According to DFT-r2SCAN, Ba3Mg2Zn4 in C2/m has a lightness (L*) of 83, a CIE 1976 a* coordinate of 1, a CIELAB b* (+ yellow, − blue) of 7 and a CIE 1976 a,b chroma of 7.
At the DFT-HSE06 level, rock-salt CsCl shows a calculated bandgap of 6.2 eV. Measurements on CsCl (Pm-3m) find a band gap of 8.3 eV.
According to DFT-r2SCAN, Sr2Pt2Ge in Fdd2 (remark: metallic, and in good metals electrons carry most of the heat) has a B/G of 2.36, a compressional wave velocity of 3.49 km/s, a transverse wave speed cT of 1.82 km/s, a vm of 2.04 km/s, a ΘD of 211 K and a κL,min of 0.48 W m-1 K-1.
At the r²SCAN+rVV10 level, Rb2TaBr4F2 in C2/m shows a Ta–F nearest-neighbor distance of 1.91 Å, a Ta–Br nearest-neighbor distance of 2.60 Å and a Rb–F nearest-neighbor distance of 3.13 Å.
At the DFT-r2SCAN level, CoNi12Ge3 in P4/mmm shows an average vacancy-set energy of 1.16 eV.
According to DFT-r2SCAN, the (100) surface of SrMo2O2(P2O7)2 in P21/c has a VBM depth below vacuum of 7.5 eV.
At the r²SCAN+U+rVV10 level, Co3TeO8 in P2/c shows a largest magnetic moment from the spin density integrated over an atomic sphere of 0.86 μB and an energy change from the most favourable altermagnetic order to the most favourable competing order of -3.5 meV per magnetic atom.
According to r²SCAN with HSE06 band edges, interstitial Mg in Mg2C in Fm-3m (in the growth that favours it most) (remark: further charges may be stable) has a formation energy with the Fermi level at midgap of 2.79 eV.
At the DFT-r2SCAN level, Pd₃NiLa₄ in Pmm2 shows an imaginary part of the interband dielectric function at 3 eV of 12 and an imaginary part of the interband dielectric function at 5 eV of 7.3.
According to DFT-HSE06, K₂CsTeCl in Cmcm has a calculated bandgap of 2.6 eV.
According to DFT-PBEsol, TaP in I41md (-1.2% uniaxial strain along [001]) has a lowest zone-center optical phonon frequency (negative if imaginary) of 145.3 cm⁻¹.
According to EAM (force field), the Al₃PtTi₂ (010) surface in Cmmm (12.0 Å slab) has a surface energy per unit area of 1.1 J/m2.
According to DFT-r2SCAN, Al₂GaCuRh₂Hf₃ in Amm2 has a calculated bandgap of 0.0 eV.
At the PBEsol+DMFT level, Nb₂Hf₄C₃N₃ in P2/m shows a highest long-lived on-site d-electron moment in the paramagnetic (PM) phase of 0.088 μB and a highest instantaneous on-site magnetic moment of the d electrons of 1.649 μB.
At the DFT-r2SCAN level, AgLiK₂F₆ in Fm3̄m shows an average K Bader charge of 0.90 e, an average Li Bader charge of 0.92 e, an average Ag Bader charge of 1.56 e and an average F Bader charge of -0.71 e.
At the r²SCAN+rVV10 level, amorphous Hf80Al15Zr5 oxynitride with 27% N (remark: a learned potential made the glass) shows a high-frequency dielectric constant ε∞ of 5.09 and a static dielectric constant (electronic + ionic) of 22.4.